First-principles data

trigonal TaW2CN2 (space group P3m1)
functional: r²SCAN
unit-cell volume (6 atoms): 63.32 Å³

orthorhombic PtPdGeSi (space group Pmc21)
functional: SevenNet-l3i5 (machine-learned potential)
unit-cell volume: 128.2 Å³
number of atoms in the cell: 8

MgLa6Si (space group P4/mmm)
functional: r²SCAN
unit-cell volume (8 atoms): 249.9 Å³

C3H14FGe2InN2O7 (space group P-1)
functional: r2SCAN+rVV10
unit-cell volume: 551.4 Å³
number of atoms in the cell: 60

tetragonal Hf4ZrCu (space group P4/mmm)
functional: r²SCAN
unit-cell volume (6 atoms): 123.8 Å³
volume per atom: 20.64 Å³

NaLiHfTeO6 (space group R3)
functional: SevenNet-l3i5 (machine-learned potential)
unit-cell volume (hexagonal axes): 386.7 Å³
number of atoms in the cell: 30
volume per atom: 12.89 Å³

monoclinic GaAl4BAs6 (space group Cm)
functional: r²SCAN
unit-cell volume (24 atoms): 510.2 Å³

Mo2SeTe3 (space group P3m1)
functional: rev-vdW-DF2
unit-cell volume: 144.4 Å³
number of formula units Z: 1

CaVS3 (space group P4mm)
functional: GGA-PBE
unit-cell volume (Z = 1): 113.8 Å³

cubic ammonium chloride (space group P-43m)
functional: optB88-vdW
unit-cell volume (6 atoms): 55.86 Å³

monoclinic Sr2CaSnTe4 (space group P2/m)
functional: AM05
unit-cell volume: 274.5 Å³
number of formula units Z: 1
volume per atom: 34.32 Å³

orthorhombic HgICl (space group I212121)
functional: r2SCAN+rVV10
unit-cell volume: 410.4 Å³
number of atoms in the cell: 12

Ti3GaC2 MAX phase
functional: GGA-PBEsol
unit-cell volume (12 atoms): 146.6 Å³
volume per atom: 12.22 Å³

CuAlTe2 (space group R-3m)
functional: PET-MAD-S 1.6 (machine-learned potential)
unit-cell volume (hexagonal axes, 12 atoms): 272.0 Å³

orthorhombic LuFeO3 (space group Pnma)
functional: GGA-PBEsol
unit-cell volume (20 atoms): 213.2 Å³
volume per atom: 10.66 Å³

Zn3V2O8 (space group Cmce)
functional: HSE
unit-cell volume (Z = 4): 581.9 Å³

Au3Cd5 (space group I4/mcm)
functional: r²SCAN
unit-cell volume (32 atoms): 633.0 Å³

SnO2 (space group I-4)
functional: HSE
unit-cell volume: 597.4 Å³
number of atoms in the cell: 24

monoclinic RbTl5S3 (space group Cm)
functional: r2SCAN+rVV10
unit-cell volume (Z = 2): 549.0 Å³

orthorhombic K2ZnSe2 (space group Ibam)
functional: HSE
unit-cell volume: 598.1 Å³
number of atoms in the cell: 20

antiperovskite Ni3ZnN
functional: r²SCAN
unit-cell volume: 51.65 Å³
number of formula units Z: 1

tetragonal Mo4IrRhCu2 (space group P4/mmm)
functional: HSE
unit-cell volume (Z = 1): 111.8 Å³

tetragonal HfSiS (space group P4/nmm)
functional: GGA-PBEsol
unit-cell volume: 96.95 Å³
number of atoms in the cell: 6
volume per atom: 16.16 Å³

Cu2InGaTe2Se2 (space group C2)
functional: r2SCAN+rVV10
unit-cell volume (16 atoms): 408.8 Å³